First-principles data

When Ni₈PtZr₃ (R3m) is calculated with r2SCAN meta-GGA, the mean interband ε2 from 800 to 2500 nm is 62. We ran r2SCAN meta-GGA on Al₂IrPtSn₂Y₃ (Amm2) and found that its mean interband ε2 from 800 to 2500 nm is 24. We ran r2SCAN meta-GGA on Sc2Zn15Ga2 (R-3m) and found that its mean interband ε2 from 800 to 2500 nm is 49. We ran r2SCAN meta-GGA on AlMgZr₃ (Cmcm) and found that its mean interband ε2 from 800 to 2500 nm is 40. When ZrIn2Al (I-4m2) is calculated with r2SCAN meta-GGA, the mean interband ε2 from 800 to 2500 nm is 15. We ran r2SCAN meta-GGA on AuNNi₄ (C2/c) and found that its mean interband ε2 from 800 to 2500 nm is 47. When AuGaPSr₂ (P2₁/m) is calculated with r2SCAN+rVV10, the mean interband ε2 from 800 to 2500 nm is 11. When PdPt₃Sc₄ (P4/mmm) is calculated with r2SCAN meta-GGA, the mean interband ε2 from 800 to 2500 nm is 12. We ran r2SCAN meta-GGA on InNiSc₂ (P4/mmm) and found that its mean interband ε2 from 800 to 2500 nm is 21. We ran r2SCAN meta-GGA on AlGaGeMg (R3m) and found that its mean interband ε2 from 800 to 2500 nm is 5.6. We ran r2SCAN meta-GGA on IrS₂SeY₄ (P2/m) and found that its mean interband ε2 from 800 to 2500 nm is 14. When Sc2MgTiC (P4/mmm) is calculated with r2SCAN meta-GGA, the mean interband ε2 from 800 to 2500 nm is 21.